Calculated properties

Q: What does r²SCAN+rVV10 give for CsLiNpS3 (#63)?
A: The heat of formation is -1.77 eV/atom.

Task: estimate the PET-MAD-S 1.6 (machine-learned potential) result for ordered Ga0.2Al0.8N (#82).
Answer: Hill-averaged shear modulus GH 127.9 GPa, polycrystalline Young's modulus (Hill) 314.5 GPa, elastic constant C11 331.4 GPa, elastic constant C12 105.0 GPa, elastic constant C13 145.2 GPa and elastic constant C33 292.8 GPa

Task: estimate the r²SCAN+rVV10 result for C32H16Cl2N8Sn (#2).
Answer: ⟨V_Bader⟩(Sn) 10.5 Å³, ⟨V_Bader⟩(C) 9.7 Å³, ⟨V_Bader⟩(N) 15.0 Å³, ⟨V_Bader⟩(H) 6.7 Å³ and ⟨V_Bader⟩(Cl) 35.3 Å³

Q: What does r2SCAN meta-GGA give for MoFeB (#62)?
A: The Vzz at the B nucleus is -0.14 ×10²¹ V/m², the asymmetry parameter η of the B EFG tensor is 0.14, the magnitude of e²qQ/h at the B site is 0.134 MHz and the highest nuclear quadrupole resonance frequency of boron is 0.067 MHz.

Q: What does r²SCAN+rVV10 shifted to the HSE06 gap give for C15H15NO3 (P21)?
A: The refractive index in the long-wavelength limit is 1.67, the optical permittivity ε_opt is 2.80, the refractive index at a wavelength of 589 nm is 1.70, the optical anisotropy Δn in the long-wavelength limit is 0.113, the 589 nm birefringence is 0.127 and the Abbe's number is 38.

Q: What does r²SCAN with HSE06 band edges give for Zr_La in La4Si2O7S3 (#141) (Wyckoff position 16h (0, 0.01, 0.34)) (remark: further charges may be stable)?
A: The (+1/0) charge transition level above the VBM is 2.76 eV, the donor ionization energy (+1/0) is 0.98 eV, the acceptor ionization energy (0/-1) is 2.96 eV and the (0/-1) charge transition level below the CBM is 0.78 eV.

Task: estimate the r2SCAN meta-GGA result for YSc4S6 (#63).
Answer: average net Bader charge per Y atom 2.01 e, average net Bader charge per Sc atom 1.70 e and average net Bader charge per S atom -1.47 e

Task: estimate the HISS+SOC result for CuAgZnSiSe4 (#82).
Answer: wavenumber of the lowest-lying optical phonon at the Brillouin zone centre (negative if imaginary) 55.32 cm⁻¹

Task: estimate the HSE06 hybrid DFT result for Cs4CuAgAs2 (C2/m).
Answer: calculated band gap 1.62 eV

Task: estimate the r2SCAN meta-GGA result for Ca5AgGa2 (I4/mcm).
Answer: Ca 3d PDOS at EF (states/eV/Ca atom) 0.50, Ag 4d PDOS at EF (states/eV/Ag atom) 0.018, Ga 4s PDOS at EF (states/eV/Ga atom) 0.017 and Ga 4p PDOS at EF (states/eV/Ga atom) 0.95

Task: estimate the MACE-MPA-0+D3(BJ) (machine-learned potential) result for K2SiAs2 (#72).
Answer: atomic volume 28.6 Å^3/atom

Q: What does r2SCAN meta-GGA give for Mn4Co8Ge3Si (R-3m)?
A: The magnetic moment at the Si site is -0.07 Bohr magnetons.